| Compound | Space group | System | Functional | Result |
|---|---|---|---|---|
| Ca₂SeBr₂ | No. 164 | temperature: 300, mass of: Ca, mass: 144.2 | Boltzmann equation in r2SCAN+rVV10, with Ca's mass set to 144.2 | relative coherence contribution to the lattice thermal conductivity at room temperature (BTE, r2SCAN, one element's mass changed) 2.15 %; r2SCAN BTE 4ph share of heat-carrying phonon scattering at room temperature with mass substitution on one element 9.3 %; mean free path Λ50 at which the normalized cumulative κ_lat reaches 0.5 (r²SCAN BTE, one element's mass modified, T = 300 K) 33.3 nm; r2SCAN phonon thermal conductivity in the a direction at room temperature from Boltzmann transport theory with one element's mass artificially altered 4.14 W/mK; r2SCAN lattice thermal conductivity κ_lat in the b direction at room temperature from the Boltzmann transport equation with one element's mass altered 4.14 W/mK; lattice thermal conductivity along the c axis at room temperature (BTE, r2SCAN, one element's mass modified) 0.76 W/mK |
| BaZn5Ga7 | Imm2 | - | DFT (r2SCAN) | hyperbolic bandwidth 0.00 eV; mean interband ε″ (800–2500 nm) 92 |